DFT (r2SCAN) run on CrNi6Au in P4/mmm finished: density of electronic states at εF = 0.92 per eV per atom
r²SCAN+rVV10 run on Ba8PdGa2 in C2/m finished: density of electronic states at εF = 0.63 per eV per atom
DFT (r2SCAN) run on Sc3Zn2Al in Cmmm finished: density of electronic states at εF = 0.79 per eV per atom
DFT (r2SCAN) run on LaPdO3 in Pnma finished: density of electronic states at εF = 0.33 per eV per atom
DFT (r2SCAN) run on Ni3ZnGa2 in P4/mmm finished: density of electronic states at εF = 0.46 per eV per atom
DFT (r2SCAN) run on Mg6Ag5Al in Immm finished: density of electronic states at εF = 0.24 per eV per atom
DFT (r2SCAN) run on Y2Pd3Ag2 in C2/m finished: density of electronic states at εF = 0.35 per eV per atom
r²SCAN+U run on UW3O11 in Pmma finished: density of electronic states at εF = 0.075 per eV per atom
r²SCAN+rVV10 run on Fr2AgAmI6 in Fm-3m finished: density of electronic states at εF = 0.54 per eV per atom
DFT (r2SCAN) run on Sr2IrSi2 in C2/m finished: density of electronic states at εF = 0.34 per eV per atom